DFT results

With PET-OMat-S (machine-learned potential), we obtain for hexagonal Zr₃IrGa₅ [P-62m] a unit cell volume of 159.6 Å³ and a number of atoms in the cell of 9.
With DFT-r2SCAN, we obtain for TiPtCu2 [P21/m] a unit cell volume of 108.8 Å³ and a number of atoms in the cell of 8.
With PBE+U, we obtain for Na7Ni5AgO10 [Cm] a conventional cell volume (46 atoms) of 624.2 Å³ and a volume per atom of 13.57 Å³.
With DFT-PBEsol, we obtain for hexagonal Mg₃Y₃RhAgCu [P-6] a unit cell volume of 190.7 Å³, a number of formula units Z of 1 and a volume per atom of 21.18 Å³.
Calculations on monoclinic CuGaO₂ [C2] with MACE-MPA-0 (machine-learned potential) (remark: doubtful: a label or description may not fit the structure that was computed) yield a cell volume of 195.3 Å³, a number of atoms in the cell of 16 and a volume per atom of 12.20 Å³.
With PET-OMat-S (machine-learned potential), we obtain for bilayer nickelate La₃Ni₂O₆ a unit-cell volume of 312.2 Å³, a number of atoms in the cell of 22 and a volume per atom of 14.19 Å³.
Calculations on triclinic C₇H₆ClN₃O₄S₂ [P1] with SevenNet-l3i5+D3(BJ) (machine-learned potential) yield a unit cell volume (23 atoms) of 255.8 Å³.
With DFT-PBEsol, we obtain for rhombohedral Ca₂Rh₃As [R-3m] a unit cell volume (hexagonal axes) of 308.5 Å³ and a number of formula units Z of 3.
Calculations on orthorhombic CaIrZn [Imma] with r2SCAN+SOC yield a conventional cell volume of 214.3 Å³ and a number of atoms in the cell of 12.
With r2SCAN+D3(BJ), we obtain for monoclinic ordered WTe₁.₇₅S₀.₂₅ [Pm] a volume of the unit cell (12 atoms) of 301.6 Å³ and a volume per atom of 25.14 Å³.
With r2SCAN+rVV10, we obtain for tetragonal SnSiTe [P4/nmm] a unit-cell volume of 149.0 Å³, a number of atoms in the cell of 6 and a volume per atom of 24.84 Å³.
Calculations on triclinic Rb₂PdAu₂(CN)₄ [P-1] with DFT-HSE06 yield a cell volume V of 332.8 Å³ and a number of atoms in the cell of 13.
Calculations on triclinic C₁₆H₂₀Co₃N₁₄O₁₂ [P-1] with r2SCAN+rVV10 yield a conventional cell volume (65 atoms) of 629.9 Å³.
With DFT-r2SCAN, we obtain for orthorhombic Sc₂AlSb [Cmcm] a unit cell volume (Z = 4) of 378.3 Å³.
With DFT-r2SCAN, we obtain for trigonal SrAl(PO₄)₂ [P-3m1] a unit-cell volume (12 atoms) of 150.1 Å³.
With r2SCAN+rVV10, we obtain for rhombohedral YHIBr [R3m] a cell volume (hexagonal axes) of 292.0 Å³ and a number of atoms in the cell of 12.